Computed values

## Rh4Pt4Sn [I4/mmm]
r2SCAN results
optical reflectivity R at 450 nm: 65 %
optical reflectivity R at 550 nm: 70 %
optical reflectivity R at 633 nm: 71 %
optical reflectivity R at 650 nm: 72 %

## SnZnCu4La2 [P-3m1]
r2SCAN results
optical reflectivity R at 450 nm: 47 %
optical reflectivity R at 550 nm: 51 %
optical reflectivity R at 633 nm: 57 %
optical reflectivity R at 650 nm: 57 %

## La6P3SeS2 [C2/m]
r²SCAN+rVV10 results
optical reflectivity R at 450 nm: 28 %
optical reflectivity R at 550 nm: 22 %
optical reflectivity R at 633 nm: 13 %
optical reflectivity R at 650 nm: 11 %

## Ag6ZnSn [Amm2]
r2SCAN results
optical reflectivity R at 450 nm: 74 %
optical reflectivity R at 550 nm: 78 %
optical reflectivity R at 633 nm: 81 %
optical reflectivity R at 650 nm: 81 %

## Ga8PtMg2 [P4/mmm]
r2SCAN results
optical reflectivity R at 450 nm: 78 %
optical reflectivity R at 550 nm: 78 %
optical reflectivity R at 633 nm: 78 %
optical reflectivity R at 650 nm: 78 %

## AgSrBaGe3 [Fmmm]
r2SCAN results
optical reflectivity R at 450 nm: 40 %
optical reflectivity R at 550 nm: 44 %
optical reflectivity R at 633 nm: 45 %
optical reflectivity R at 650 nm: 44 %

## Au2CuHf [Pmmn]
r2SCAN results
optical reflectivity R at 450 nm: 45 %
optical reflectivity R at 550 nm: 51 %
optical reflectivity R at 633 nm: 55 %
optical reflectivity R at 650 nm: 56 %

## WYGe3 [P63/mmc]
r2SCAN results
optical reflectivity R at 450 nm: 54 %
optical reflectivity R at 550 nm: 50 %
optical reflectivity R at 633 nm: 46 %
optical reflectivity R at 650 nm: 46 %

## Ag2AuTe3 [Immm]
r2SCAN results
optical reflectivity R at 450 nm: 37 %
optical reflectivity R at 550 nm: 25 %
optical reflectivity R at 633 nm: 73 %
optical reflectivity R at 650 nm: 77 %

## TiGeSb [P4/nmm]
r2SCAN results
optical reflectivity R at 450 nm: 55 %
optical reflectivity R at 550 nm: 54 %
optical reflectivity R at 633 nm: 52 %
optical reflectivity R at 650 nm: 51 %

## Mg2In5 [C2/c]
r2SCAN results
optical reflectivity R at 450 nm: 91 %
optical reflectivity R at 550 nm: 91 %
optical reflectivity R at 633 nm: 91 %
optical reflectivity R at 650 nm: 91 %

## Y6Si5 [Ibam]
r2SCAN results
optical reflectivity R at 450 nm: 49 %
optical reflectivity R at 550 nm: 47 %
optical reflectivity R at 633 nm: 49 %
optical reflectivity R at 650 nm: 49 %

## LaYAg [Cmcm]
r2SCAN results
optical reflectivity R at 450 nm: 56 %
optical reflectivity R at 550 nm: 56 %
optical reflectivity R at 633 nm: 58 %
optical reflectivity R at 650 nm: 58 %

## Pd6Y2B [Fm-3m]
r2SCAN results
optical reflectivity R at 450 nm: 51 %
optical reflectivity R at 550 nm: 49 %
optical reflectivity R at 633 nm: 52 %
optical reflectivity R at 650 nm: 53 %

## PtScP [P-62m]
r2SCAN results
optical reflectivity R at 450 nm: 46 %
optical reflectivity R at 550 nm: 46 %
optical reflectivity R at 633 nm: 46 %
optical reflectivity R at 650 nm: 46 %

## TaZrSe4 [C2/m]
r²SCAN+rVV10 results
optical reflectivity R at 450 nm: 26 %
optical reflectivity R at 550 nm: 38 %
optical reflectivity R at 633 nm: 43 %
optical reflectivity R at 650 nm: 42 %

## Mg8Pd2Pt [C2/m]
r2SCAN results
optical reflectivity R at 450 nm: 68 %
optical reflectivity R at 550 nm: 71 %
optical reflectivity R at 633 nm: 74 %
optical reflectivity R at 650 nm: 76 %

## Ga4PtNi3Y2 [P-4m2]
r2SCAN results
optical reflectivity R at 450 nm: 51 %
optical reflectivity R at 550 nm: 52 %
optical reflectivity R at 633 nm: 56 %
optical reflectivity R at 650 nm: 58 %

## Pd3Ba4Si [Pmm2]
r2SCAN results
optical reflectivity R at 450 nm: 41 %
optical reflectivity R at 550 nm: 43 %
optical reflectivity R at 633 nm: 42 %
optical reflectivity R at 650 nm: 41 %

## AlGaNb6 [Pm-3]
r2SCAN results
optical reflectivity R at 450 nm: 54 %
optical reflectivity R at 550 nm: 59 %
optical reflectivity R at 633 nm: 60 %
optical reflectivity R at 650 nm: 59 %

## Au3Pd2La [P6/mmm]
r2SCAN results
optical reflectivity R at 450 nm: 59 %
optical reflectivity R at 550 nm: 58 %
optical reflectivity R at 633 nm: 56 %
optical reflectivity R at 650 nm: 56 %

## Zn3IrCa4 [Pmm2]
r2SCAN results
optical reflectivity R at 450 nm: 53 %
optical reflectivity R at 550 nm: 57 %
optical reflectivity R at 633 nm: 59 %
optical reflectivity R at 650 nm: 59 %

## Au6Cu5As [Immm]
r2SCAN results
optical reflectivity R at 450 nm: 56 %
optical reflectivity R at 550 nm: 64 %
optical reflectivity R at 633 nm: 68 %
optical reflectivity R at 650 nm: 69 %

## CuPdTa3 [I4mm]
r2SCAN results
optical reflectivity R at 450 nm: 51 %
optical reflectivity R at 550 nm: 53 %
optical reflectivity R at 633 nm: 55 %
optical reflectivity R at 650 nm: 55 %